{"compound": "hexagonal LaHf4Zn8", "space_group": "P6/mmm", "system": "element: La", "method": "a learned potential, harmonic, on a structure that the potential relaxed and DFT didn't", "lowest Γ-point optical phonon frequency from a machine-learned potential (negative if imaginary) [cm-1]": 36, "highest Γ-point phonon frequency without LO-TO splitting (machine-learning potential) [cm-1]": 232, "lowest phonon frequency at cell-doubling wavevectors from a machine-learning potential (negative if imaginary) [cm-1]": 19, "most negative phonon frequency (MLIP, 0 if no imaginary modes) [cm-1]": 0, "highest phonon frequency from a machine-learned interatomic potential [cm-1]": 232, "average phonon frequency from a machine-learning interatomic potential [cm-1]": 123}
{"compound": "CuPSe3", "space_group": "P-31m", "system": "element: Cu", "method": "PET-OMAD, harmonic, on a structure that the potential relaxed and DFT didn't", "lowest Γ-point optical phonon frequency from a machine-learned potential (negative if imaginary) [cm-1]": 46, "highest Γ-point phonon frequency without LO-TO splitting (machine-learning potential) [cm-1]": 442, "lowest phonon frequency at cell-doubling wavevectors from a machine-learning potential (negative if imaginary) [cm-1]": 18, "most negative phonon frequency (MLIP, 0 if no imaginary modes) [cm-1]": 0, "highest phonon frequency from a machine-learned interatomic potential [cm-1]": 442, "average phonon frequency from a machine-learning interatomic potential [cm-1]": 165}
{"compound": "tetragonal CsCu6P2", "space_group": "P4/mmm", "method": "a learned potential, harmonic, on a structure that the potential relaxed and DFT didn't", "lowest Γ-point optical phonon frequency from a machine-learned potential (negative if imaginary) [cm-1]": -12, "highest Γ-point phonon frequency without LO-TO splitting (machine-learning potential) [cm-1]": 362, "lowest phonon frequency at cell-doubling wavevectors from a machine-learning potential (negative if imaginary) [cm-1]": -11, "most negative phonon frequency (MLIP, 0 if no imaginary modes) [cm-1]": -12, "highest phonon frequency from a machine-learned interatomic potential [cm-1]": 362}
{"compound": "La8Ni4Al4I3", "space_group": "P-6m2", "method": "PET-OMat, harmonic (on a structure that the potential relaxed and DFT didn't)", "lowest Γ-point optical phonon frequency from a machine-learned potential (negative if imaginary) [cm-1]": 41, "highest Γ-point phonon frequency without LO-TO splitting (machine-learning potential) [cm-1]": 368, "lowest phonon frequency at cell-doubling wavevectors from a machine-learning potential (negative if imaginary) [cm-1]": 23, "most negative phonon frequency (MLIP, 0 if no imaginary modes) [cm-1]": 0, "highest phonon frequency from a machine-learned interatomic potential [cm-1]": 373, "average phonon frequency from a machine-learning interatomic potential [cm-1]": 124}
{"compound": "tetragonal Na3PO4", "space_group": "P-421c", "method": "PET-MAD, harmonic, on a structure that the potential relaxed and DFT didn't", "lowest Γ-point optical phonon frequency from a machine-learned potential (negative if imaginary) [cm-1]": -46, "highest Γ-point phonon frequency without LO-TO splitting (machine-learning potential) [cm-1]": 1080, "lowest phonon frequency at cell-doubling wavevectors from a machine-learning potential (negative if imaginary) [cm-1]": -43, "most negative phonon frequency (MLIP, 0 if no imaginary modes) [cm-1]": -46, "highest phonon frequency from a machine-learned interatomic potential [cm-1]": 1099}
{"compound": "tetragonal NaOH·2H2O", "space_group": "P4mm", "method": "PET-MAD, harmonic (on a structure that the potential relaxed and DFT didn't)", "lowest Γ-point optical phonon frequency from a machine-learned potential (negative if imaginary) [cm-1]": 130, "highest Γ-point phonon frequency without LO-TO splitting (machine-learning potential) [cm-1]": 3870, "lowest phonon frequency at cell-doubling wavevectors from a machine-learning potential (negative if imaginary) [cm-1]": -60, "most negative phonon frequency (MLIP, 0 if no imaginary modes) [cm-1]": -60, "highest phonon frequency from a machine-learned interatomic potential [cm-1]": 3881}
{"compound": "trigonal CsCu3Se2", "space_group": "P-3m1", "system": "element: Cu", "method": "PET-OMAD, harmonic (on a structure that the potential relaxed and DFT didn't)", "lowest Γ-point optical phonon frequency from a machine-learned potential (negative if imaginary) [cm-1]": 54, "highest Γ-point phonon frequency without LO-TO splitting (machine-learning potential) [cm-1]": 337, "lowest phonon frequency at cell-doubling wavevectors from a machine-learning potential (negative if imaginary) [cm-1]": 22, "most negative phonon frequency (MLIP, 0 if no imaginary modes) [cm-1]": 0, "highest phonon frequency from a machine-learned interatomic potential [cm-1]": 340, "average phonon frequency from a machine-learning interatomic potential [cm-1]": 125}
{"compound": "orthorhombic RbLa2CuTeS3", "space_group": "Cmcm", "system": "element: Cu", "method": "a learned potential, harmonic, on a structure that the potential relaxed and DFT didn't", "lowest Γ-point optical phonon frequency from a machine-learned potential (negative if imaginary) [cm-1]": 37, "highest Γ-point phonon frequency without LO-TO splitting (machine-learning potential) [cm-1]": 333, "lowest phonon frequency at cell-doubling wavevectors from a machine-learning potential (negative if imaginary) [cm-1]": 23, "most negative phonon frequency (MLIP, 0 if no imaginary modes) [cm-1]": 0, "highest phonon frequency from a machine-learned interatomic potential [cm-1]": 341, "average phonon frequency from a machine-learning interatomic potential [cm-1]": 144}
{"compound": "tetragonal Ca3Y5Al4", "space_group": "P4/mmm", "system": "element: Ca", "method": "PET-MAD, harmonic, on a structure that the potential relaxed and DFT didn't", "lowest Γ-point optical phonon frequency from a machine-learned potential (negative if imaginary) [cm-1]": 40, "highest Γ-point phonon frequency without LO-TO splitting (machine-learning potential) [cm-1]": 235, "lowest phonon frequency at cell-doubling wavevectors from a machine-learning potential (negative if imaginary) [cm-1]": 15, "most negative phonon frequency (MLIP, 0 if no imaginary modes) [cm-1]": 0, "highest phonon frequency from a machine-learned interatomic potential [cm-1]": 264, "average phonon frequency from a machine-learning interatomic potential [cm-1]": 152}
{"compound": "trigonal EuB2O3F2", "space_group": "P31m", "method": "a learned potential, harmonic, on a structure that the potential relaxed and DFT didn't", "lowest Γ-point optical phonon frequency from a machine-learned potential (negative if imaginary) [cm-1]": 122, "highest Γ-point phonon frequency without LO-TO splitting (machine-learning potential) [cm-1]": 1081, "lowest phonon frequency at cell-doubling wavevectors from a machine-learning potential (negative if imaginary) [cm-1]": 80, "most negative phonon frequency (MLIP, 0 if no imaginary modes) [cm-1]": 0, "highest phonon frequency from a machine-learned interatomic potential [cm-1]": 1261, "average phonon frequency from a machine-learning interatomic potential [cm-1]": 542}
{"compound": "triclinic AgSb5S8", "space_group": "P-1", "method": "a learned potential, harmonic, on a structure that the potential relaxed and DFT didn't", "lowest Γ-point optical phonon frequency from a machine-learned potential (negative if imaginary) [cm-1]": 19, "highest Γ-point phonon frequency without LO-TO splitting (machine-learning potential) [cm-1]": 340, "lowest phonon frequency at cell-doubling wavevectors from a machine-learning potential (negative if imaginary) [cm-1]": 9, "most negative phonon frequency (MLIP, 0 if no imaginary modes) [cm-1]": 0, "highest phonon frequency from a machine-learned interatomic potential [cm-1]": 362, "average phonon frequency from a machine-learning interatomic potential [cm-1]": 168}
{"compound": "orthorhombic Li2WO4", "space_group": "Pnma", "method": "a learned potential, harmonic, on a structure that the potential relaxed and DFT didn't", "lowest Γ-point optical phonon frequency from a machine-learned potential (negative if imaginary) [cm-1]": -94, "highest Γ-point phonon frequency without LO-TO splitting (machine-learning potential) [cm-1]": 927, "lowest phonon frequency at cell-doubling wavevectors from a machine-learning potential (negative if imaginary) [cm-1]": -91, "most negative phonon frequency (MLIP, 0 if no imaginary modes) [cm-1]": -94, "highest phonon frequency from a machine-learned interatomic potential [cm-1]": 927}
{"compound": "triclinic LiWO4H", "space_group": "P-1", "method": "a learned potential, harmonic, on a structure that the potential relaxed and DFT didn't", "lowest Γ-point optical phonon frequency from a machine-learned potential (negative if imaginary) [cm-1]": -291, "highest Γ-point phonon frequency without LO-TO splitting (machine-learning potential) [cm-1]": 3801, "lowest phonon frequency at cell-doubling wavevectors from a machine-learning potential (negative if imaginary) [cm-1]": -370, "most negative phonon frequency (MLIP, 0 if no imaginary modes) [cm-1]": -370, "highest phonon frequency from a machine-learned interatomic potential [cm-1]": 3814}
{"compound": "monoclinic Li2GeSiO5", "space_group": "Cm", "method": "a learned potential, harmonic, on a structure that the potential relaxed and DFT didn't", "lowest Γ-point optical phonon frequency from a machine-learned potential (negative if imaginary) [cm-1]": 57, "highest Γ-point phonon frequency without LO-TO splitting (machine-learning potential) [cm-1]": 1104, "lowest phonon frequency at cell-doubling wavevectors from a machine-learning potential (negative if imaginary) [cm-1]": 20, "most negative phonon frequency (MLIP, 0 if no imaginary modes) [cm-1]": 0, "highest phonon frequency from a machine-learned interatomic potential [cm-1]": 1155, "average phonon frequency from a machine-learning interatomic potential [cm-1]": 470}
{"compound": "ThBN", "space_group": "Cmcm", "system": "element: B", "method": "PET-MAD, harmonic, on a structure that the potential relaxed and DFT didn't", "lowest Γ-point optical phonon frequency from a machine-learned potential (negative if imaginary) [cm-1]": 101, "highest Γ-point phonon frequency without LO-TO splitting (machine-learning potential) [cm-1]": 960, "lowest phonon frequency at cell-doubling wavevectors from a machine-learning potential (negative if imaginary) [cm-1]": 67, "most negative phonon frequency (MLIP, 0 if no imaginary modes) [cm-1]": 0, "highest phonon frequency from a machine-learned interatomic potential [cm-1]": 961, "average phonon frequency from a machine-learning interatomic potential [cm-1]": 386}
{"compound": "LaYIrI", "space_group": "P-3m1", "method": "a learned potential, harmonic, on a structure that the potential relaxed and DFT didn't", "lowest Γ-point optical phonon frequency from a machine-learned potential (negative if imaginary) [cm-1]": 28, "highest Γ-point phonon frequency without LO-TO splitting (machine-learning potential) [cm-1]": 181, "lowest phonon frequency at cell-doubling wavevectors from a machine-learning potential (negative if imaginary) [cm-1]": 16, "most negative phonon frequency (MLIP, 0 if no imaginary modes) [cm-1]": 0, "highest phonon frequency from a machine-learned interatomic potential [cm-1]": 181, "average phonon frequency from a machine-learning interatomic potential [cm-1]": 100}
{"compound": "rhombohedral Ba3Ho2O6", "space_group": "R-3c", "method": "a learned potential, harmonic, on a structure that the potential relaxed and DFT didn't", "lowest Γ-point optical phonon frequency from a machine-learned potential (negative if imaginary) [cm-1]": 72, "highest Γ-point phonon frequency without LO-TO splitting (machine-learning potential) [cm-1]": 571, "lowest phonon frequency at cell-doubling wavevectors from a machine-learning potential (negative if imaginary) [cm-1]": 48, "most negative phonon frequency (MLIP, 0 if no imaginary modes) [cm-1]": 0, "highest phonon frequency from a machine-learned interatomic potential [cm-1]": 581, "average phonon frequency from a machine-learning interatomic potential [cm-1]": 231}
{"compound": "hexagonal HfZrGa", "space_group": "P63/mmc", "method": "a learned potential, harmonic, on a structure that the potential relaxed and DFT didn't", "lowest Γ-point optical phonon frequency from a machine-learned potential (negative if imaginary) [cm-1]": 96, "highest Γ-point phonon frequency without LO-TO splitting (machine-learning potential) [cm-1]": 221, "lowest phonon frequency at cell-doubling wavevectors from a machine-learning potential (negative if imaginary) [cm-1]": 64, "most negative phonon frequency (MLIP, 0 if no imaginary modes) [cm-1]": 0, "highest phonon frequency from a machine-learned interatomic potential [cm-1]": 228, "average phonon frequency from a machine-learning interatomic potential [cm-1]": 139}
{"compound": "hexagonal LaCo2H6", "space_group": "P6/mmm", "system": "element: H", "method": "PET-OMat, harmonic (on a structure that the potential relaxed and DFT didn't)", "lowest Γ-point optical phonon frequency from a machine-learned potential (negative if imaginary) [cm-1]": 128, "highest Γ-point phonon frequency without LO-TO splitting (machine-learning potential) [cm-1]": 1415, "lowest phonon frequency at cell-doubling wavevectors from a machine-learning potential (negative if imaginary) [cm-1]": 92, "most negative phonon frequency (MLIP, 0 if no imaginary modes) [cm-1]": 0, "highest phonon frequency from a machine-learned interatomic potential [cm-1]": 1415, "average phonon frequency from a machine-learning interatomic potential [cm-1]": 789}
{"compound": "Ag2BaTe2", "space_group": "P-3m1", "system": "element: Ag", "method": "PET-OMAD, harmonic (on a structure that the potential relaxed and DFT didn't)", "lowest Γ-point optical phonon frequency from a machine-learned potential (negative if imaginary) [cm-1]": 35, "highest Γ-point phonon frequency without LO-TO splitting (machine-learning potential) [cm-1]": 123, "lowest phonon frequency at cell-doubling wavevectors from a machine-learning potential (negative if imaginary) [cm-1]": -8, "most negative phonon frequency (MLIP, 0 if no imaginary modes) [cm-1]": -8, "highest phonon frequency from a machine-learned interatomic potential [cm-1]": 143}
{"compound": "rhombohedral RbBaCuC4", "space_group": "R3m", "method": "a learned potential, harmonic, on a structure that the potential relaxed and DFT didn't", "lowest Γ-point optical phonon frequency from a machine-learned potential (negative if imaginary) [cm-1]": 49, "highest Γ-point phonon frequency without LO-TO splitting (machine-learning potential) [cm-1]": 1942, "lowest phonon frequency at cell-doubling wavevectors from a machine-learning potential (negative if imaginary) [cm-1]": 5, "most negative phonon frequency (MLIP, 0 if no imaginary modes) [cm-1]": 0, "highest phonon frequency from a machine-learned interatomic potential [cm-1]": 1942, "average phonon frequency from a machine-learning interatomic potential [cm-1]": 363}
{"compound": "rhombohedral TiNb8Ga", "space_group": "R3m", "method": "a learned potential, harmonic, on a structure that the potential relaxed and DFT didn't", "lowest Γ-point optical phonon frequency from a machine-learned potential (negative if imaginary) [cm-1]": 74, "highest Γ-point phonon frequency without LO-TO splitting (machine-learning potential) [cm-1]": 231, "lowest phonon frequency at cell-doubling wavevectors from a machine-learning potential (negative if imaginary) [cm-1]": 37, "most negative phonon frequency (MLIP, 0 if no imaginary modes) [cm-1]": 0, "highest phonon frequency from a machine-learned interatomic potential [cm-1]": 233, "average phonon frequency from a machine-learning interatomic potential [cm-1]": 158}
{"compound": "orthorhombic Sr2InN", "space_group": "Cmcm", "method": "PET-OMAD, harmonic (on a structure that the potential relaxed and DFT didn't)", "lowest Γ-point optical phonon frequency from a machine-learned potential (negative if imaginary) [cm-1]": 45, "highest Γ-point phonon frequency without LO-TO splitting (machine-learning potential) [cm-1]": 407, "lowest phonon frequency at cell-doubling wavevectors from a machine-learning potential (negative if imaginary) [cm-1]": -26, "most negative phonon frequency (MLIP, 0 if no imaginary modes) [cm-1]": -26, "highest phonon frequency from a machine-learned interatomic potential [cm-1]": 407}
{"compound": "BaRu2Sb2", "space_group": "I4/mmm", "system": "element: Sb", "method": "a learned potential, harmonic, on a structure that the potential relaxed and DFT didn't", "lowest Γ-point optical phonon frequency from a machine-learned potential (negative if imaginary) [cm-1]": 96, "highest Γ-point phonon frequency without LO-TO splitting (machine-learning potential) [cm-1]": 246, "lowest phonon frequency at cell-doubling wavevectors from a machine-learning potential (negative if imaginary) [cm-1]": 55, "most negative phonon frequency (MLIP, 0 if no imaginary modes) [cm-1]": 0, "highest phonon frequency from a machine-learned interatomic potential [cm-1]": 246, "average phonon frequency from a machine-learning interatomic potential [cm-1]": 147}
{"compound": "trigonal KLiSO4", "space_group": "P3", "method": "a learned potential, harmonic, on a structure that the potential relaxed and DFT didn't", "lowest Γ-point optical phonon frequency from a machine-learned potential (negative if imaginary) [cm-1]": 66, "highest Γ-point phonon frequency without LO-TO splitting (machine-learning potential) [cm-1]": 1231, "lowest phonon frequency at cell-doubling wavevectors from a machine-learning potential (negative if imaginary) [cm-1]": -27, "most negative phonon frequency (MLIP, 0 if no imaginary modes) [cm-1]": -27, "highest phonon frequency from a machine-learned interatomic potential [cm-1]": 1278}
{"compound": "SrCoIr2Si2", "space_group": "Cmmm", "method": "a learned potential, harmonic, on a structure that the potential relaxed and DFT didn't", "lowest Γ-point optical phonon frequency from a machine-learned potential (negative if imaginary) [cm-1]": 100, "highest Γ-point phonon frequency without LO-TO splitting (machine-learning potential) [cm-1]": 421, "lowest phonon frequency at cell-doubling wavevectors from a machine-learning potential (negative if imaginary) [cm-1]": -106, "most negative phonon frequency (MLIP, 0 if no imaginary modes) [cm-1]": -106, "highest phonon frequency from a machine-learned interatomic potential [cm-1]": 450}
{"compound": "Li2ZnO2", "space_group": "Cm", "method": "a learned potential, harmonic, on a structure that the potential relaxed and DFT didn't", "lowest Γ-point optical phonon frequency from a machine-learned potential (negative if imaginary) [cm-1]": 128, "highest Γ-point phonon frequency without LO-TO splitting (machine-learning potential) [cm-1]": 656, "lowest phonon frequency at cell-doubling wavevectors from a machine-learning potential (negative if imaginary) [cm-1]": 74, "most negative phonon frequency (MLIP, 0 if no imaginary modes) [cm-1]": 0, "highest phonon frequency from a machine-learned interatomic potential [cm-1]": 744, "average phonon frequency from a machine-learning interatomic potential [cm-1]": 391}
{"compound": "rhombohedral YOBr", "space_group": "R-3m", "method": "a learned potential, harmonic, on a structure that the potential relaxed and DFT didn't", "lowest Γ-point optical phonon frequency from a machine-learned potential (negative if imaginary) [cm-1]": 80, "highest Γ-point phonon frequency without LO-TO splitting (machine-learning potential) [cm-1]": 515, "lowest phonon frequency at cell-doubling wavevectors from a machine-learning potential (negative if imaginary) [cm-1]": 14, "most negative phonon frequency (MLIP, 0 if no imaginary modes) [cm-1]": 0, "highest phonon frequency from a machine-learned interatomic potential [cm-1]": 589, "average phonon frequency from a machine-learning interatomic potential [cm-1]": 245}
{"compound": "tetragonal BaNbO2N", "space_group": "P4mm", "method": "a learned potential, harmonic, on a structure that the potential relaxed and DFT didn't", "lowest Γ-point optical phonon frequency from a machine-learned potential (negative if imaginary) [cm-1]": 140, "highest Γ-point phonon frequency without LO-TO splitting (machine-learning potential) [cm-1]": 786, "lowest phonon frequency at cell-doubling wavevectors from a machine-learning potential (negative if imaginary) [cm-1]": 82, "most negative phonon frequency (MLIP, 0 if no imaginary modes) [cm-1]": 0, "highest phonon frequency from a machine-learned interatomic potential [cm-1]": 950, "average phonon frequency from a machine-learning interatomic potential [cm-1]": 326}
{"compound": "K2BaO4", "space_group": "I-42d", "method": "PET-MAD, harmonic (on a structure that the potential relaxed and DFT didn't)", "lowest Γ-point optical phonon frequency from a machine-learned potential (negative if imaginary) [cm-1]": 44, "highest Γ-point phonon frequency without LO-TO splitting (machine-learning potential) [cm-1]": 889, "lowest phonon frequency at cell-doubling wavevectors from a machine-learning potential (negative if imaginary) [cm-1]": -51, "most negative phonon frequency (MLIP, 0 if no imaginary modes) [cm-1]": -51, "highest phonon frequency from a machine-learned interatomic potential [cm-1]": 889}
{"compound": "tetragonal MgAgSb", "space_group": "P4/mmm", "method": "PET-MAD, harmonic (on a structure that the potential relaxed and DFT didn't)", "lowest Γ-point optical phonon frequency from a machine-learned potential (negative if imaginary) [cm-1]": 26, "highest Γ-point phonon frequency without LO-TO splitting (machine-learning potential) [cm-1]": 240, "lowest phonon frequency at cell-doubling wavevectors from a machine-learning potential (negative if imaginary) [cm-1]": 17, "most negative phonon frequency (MLIP, 0 if no imaginary modes) [cm-1]": 0, "highest phonon frequency from a machine-learned interatomic potential [cm-1]": 240, "average phonon frequency from a machine-learning interatomic potential [cm-1]": 110}
{"compound": "orthorhombic Ir2SnGe", "space_group": "Pmmn", "method": "a learned potential, harmonic, on a structure that the potential relaxed and DFT didn't", "lowest Γ-point optical phonon frequency from a machine-learned potential (negative if imaginary) [cm-1]": 18, "highest Γ-point phonon frequency without LO-TO splitting (machine-learning potential) [cm-1]": 258, "lowest phonon frequency at cell-doubling wavevectors from a machine-learning potential (negative if imaginary) [cm-1]": -45, "most negative phonon frequency (MLIP, 0 if no imaginary modes) [cm-1]": -45, "highest phonon frequency from a machine-learned interatomic potential [cm-1]": 277}